{"compound": "Cs2PbZnF6", "space_group": "Fm-3m", "method": "PET-MAD-S 1.6+D3(BJ) (machine-learned potential)", "conventional cell volume (Z = 4) [Å³]": 717.3, "volume per atom [Å³]": 17.93}
{"compound": "vanadium disilicide", "space_group": "Ccce", "method": "r²SCAN", "unit cell volume [Å³]": 449.6, "number of formula units Z": 12}
{"compound": "LiNi2Sn2", "space_group": "P-6m2", "method": "GGA-PBEsol", "volume of the unit cell (Z = 1) [Å³]": 75.00, "volume per atom [Å³]": 15.00}
{"compound": "TaIr3Si2", "space_group": "P4/mmm", "method": "rev-vdW-DF2", "volume of the unit cell (6 atoms) [Å³]": 84.62, "volume per atom [Å³]": 14.10}
{"compound": "BaTiTe2H2", "space_group": "Pmm2", "method": "GGA-PBE", "volume of the unit cell [Å³]": 122.5, "number of atoms in the cell": 6}
{"compound": "MgCr6Ge6", "space_group": "Amm2", "method": "r²SCAN", "conventional cell volume (Z = 2) [Å³]": 401.2}
{"compound": "Ti2TaSn", "space_group": "Fm-3m", "method": "r²SCAN", "cell volume (Z = 4) [Å³]": 285.1}
{"compound": "rock-salt sodium fluoride", "space_group": "Fm-3m", "method": "r²SCAN", "unit cell volume (8 atoms) [Å³]": 95.64, "volume per atom [Å³]": 11.96}
{"compound": "RaBiO2(BO3)", "space_group": "P-62c", "method": "r²SCAN", "cell volume V [Å³]": 236.6, "number of formula units Z": 2, "volume per atom [Å³]": 14.79}
{"compound": "Ga5Al3Sb4As4", "space_group": "Amm2", "method": "r²SCAN", "unit-cell volume (32 atoms) [Å³]": 827.3}
{"compound": "TiNiGe half-Heusler", "method": "rSCAN", "unit cell volume (Z = 4) [Å³]": 176.7, "volume per atom [Å³]": 14.73}
{"compound": "Th2W2O7", "space_group": "Fd-3m", "method": "r²SCAN", "cell volume V [Å³]": 1192, "number of formula units Z": 8}
{"compound": "Pd3HgH", "space_group": "Pm-3m", "method": "r2SCAN+rVV10", "unit-cell volume (5 atoms) [Å³]": 65.80}
{"compound": "Sr2OI2", "space_group": "Ibam", "method": "r2SCAN+rVV10", "volume of the unit cell (Z = 4) [Å³]": 625.4, "volume per atom [Å³]": 31.27}
{"compound": "MoIr2", "space_group": "P21/m", "method": "r²SCAN", "unit cell volume (Z = 4) [Å³]": 173.9}
{"compound": "beta-iron monoboride", "method": "r2SCAN+rVV10", "cell volume (Z = 4) [Å³]": 64.64}